Computed values

cubic spinel cadmium indium oxide
functional: r²SCAN
mean onsite force constant of the cadmium atoms: 137 N/m
mean onsite force constant of the indium atoms: 270 N/m
mean onsite force constant of the oxygen atoms: 178 N/m

In5AsP4 in P21, monoclinic
functional: r²SCAN+rVV10
ΔH_f: -0.35 eV/atom